Simulation summary

VTcBr₆ [P3̄1m, no. 162] by r2SCAN+U+rVV10 → unit cell volume 234.1 Å³, number of atoms in the cell 8, volume per atom 29.26 Å³
Ag₂GaAlO₄ [P3̄m1, no. 164] by SevenNet-l3i5 (machine-learned potential) → unit cell volume 95.65 Å³, number of formula units Z 1
LaIn₃ [Pm3̄m, no. 221] by LDA+U → unit cell volume 101.0 Å³, number of formula units Z 1
Na₂LiAgO₂ [Ibam, no. 72] by r2SCAN meta-GGA → unit cell volume (Z = 4) 315.8 Å³
FeGe₂ [I4/mcm, no. 140] by r2SCAN meta-GGA → unit cell volume 172.4 Å³, number of atoms in the cell 12
Sc₃Pd₂Al₄ [P6̄, no. 174] by HSE06 hybrid DFT → unit cell volume (9 atoms) 160.8 Å³
Ag by WC → unit cell volume (4 atoms) 67.51 Å³
Ag₂NiSn [Pmmn, no. 59] by DFT (PBE) → unit cell volume (Z = 2) 138.4 Å³, volume per atom 17.30 Å³
Ni₂PtS₆ [C2/m, no. 12] by r2SCAN+rVV10 → unit cell volume 324.7 Å³, number of formula units Z 2, volume per atom 18.04 Å³
CaCdAlAsS₂ [R3m, no. 160] by r2SCAN+rVV10 → unit cell volume (hexagonal axes) 424.3 Å³, number of atoms in the cell 18, volume per atom 23.57 Å³
ZrZnAl₄ [Cmmm, no. 65] by r2SCAN meta-GGA → unit cell volume 199.9 Å³, number of formula units Z 2
B2NAs [P-6m2] by GFN1-xTB (tight binding) (remark: doubtful: it relaxed to a cell whose proportions differ from the given one's by over 8%) → unit cell volume 49.25 Å³, number of atoms in the cell 4